{"formula": "Ag1 Bi2 In2 Pd1", "sg": "F222", "xc": "hybrid DFT (HSE06)", "lowest ω_opt(Γ) (< 0 if imaginary) [cm-1]": 41.75}
{"formula": "Ag1 Au3 In3 Sb2", "sg": "I-4m2", "xc": "PET-OMAD-S (machine-learned potential)", "lowest ω_opt(Γ) (< 0 if imaginary) [cm-1]": 12.97}
{"formula": "Mg3 Nb2 O8", "sg": "C2/m", "case": "-4.5% axial strain along [001] at fixed cross-section", "xc": "hybrid DFT (HSE06)", "lowest ω_opt(Γ) (< 0 if imaginary) [cm-1]": 129.3}
{"formula": "InGa7P8", "sg": "R3m", "xc": "DFT (PBEsol)", "lowest ω_opt(Γ) (< 0 if imaginary) [cm-1]": 36.69, "orientation-averaged phonon thermal conductivity at room temperature [W/mK]": 42.30, "lattice contribution to the thermal conductivity normal to the c axis at room temperature [W/mK]": 50.70, "c-axis κ_lat at room temperature [W/mK]": 25.49, "directionally averaged lattice thermal conductivity at room temperature without isotope scattering [W/mK]": 45.21}
{"formula": "Ba3Al2In4", "sg": "C2/m", "xc": "DFT (PBEsol)", "lowest ω_opt(Γ) (< 0 if imaginary) [cm-1]": 32.92}
{"formula": "ZnCo2In", "sg": "P4/mmm", "xc": "SevenNet-0 (machine-learned potential)", "remark": "doubtful: it relaxed to a cell whose proportions differ from the given one's by over 8%", "lowest ω_opt(Γ) (< 0 if imaginary) [cm-1]": 74.40}
{"formula": "Cd1 Fr2 H4", "sg": "I4/mmm", "xc": "DFT (PBEsol)", "remark": "doubtful: two programs disagree under PBEsol", "lowest ω_opt(Γ) (< 0 if imaginary) [cm-1]": -58.68}
{"formula": "Cs1 H2 Rb1 S2", "sg": "Pm", "case": "-0.75% biaxial strain parallel to (100)", "xc": "hybrid DFT (HSE06)", "lowest ω_opt(Γ) (< 0 if imaginary) [cm-1]": 29.57}
{"formula": "Ni1 Si1 Y1", "sg": "P4/nmm", "xc": "DFT (PBEsol)", "lowest ω_opt(Γ) (< 0 if imaginary) [cm-1]": 115.2}
{"formula": "Hg4 Mg2 S1 Se5", "sg": "Cm", "case": "+0.75% biaxial strain parallel to (100)", "xc": "hybrid DFT (HSE06)", "lowest ω_opt(Γ) (< 0 if imaginary) [cm-1]": 27.04}
{"formula": "Nb3MoS8", "sg": "R3m", "xc": "r2SCAN+D3(BJ)", "lowest ω_opt(Γ) (< 0 if imaginary) [cm-1]": 73.07}
{"formula": "Si2 Ta1", "sg": "Cmcm", "xc": "hybrid DFT (HSE06)", "lowest ω_opt(Γ) (< 0 if imaginary) [cm-1]": 71.86}
{"formula": "Na3H2F", "sg": "P-3m1", "xc": "DFT (PBEsol)", "lowest ω_opt(Γ) (< 0 if imaginary) [cm-1]": 106.7, "ε_∞ (isotropic average)": 2.713, "direction-averaged n(0)": 1.647, "optical anisotropy Δn (n_e − n_o)": -0.055}
{"formula": "La1 O6 Sr2 Ta1", "sg": "C2/m", "xc": "MACE-MPA-0 (machine-learned potential)", "lowest ω_opt(Γ) (< 0 if imaginary) [cm-1]": 41.29}
{"formula": "Cu4 Ti3", "sg": "I4/mmm", "case": "-2% biaxial strain parallel to (001)", "xc": "EAM (force field)", "remark": "doubtful: it relaxed to a cell whose proportions differ from the given one's by over 8%", "lowest ω_opt(Γ) (< 0 if imaginary) [cm-1]": 96.44}
{"formula": "Au4 Sc1 Zr3", "sg": "I4mm", "xc": "DFT (r2SCAN)", "lowest ω_opt(Γ) (< 0 if imaginary) [cm-1]": 63.67}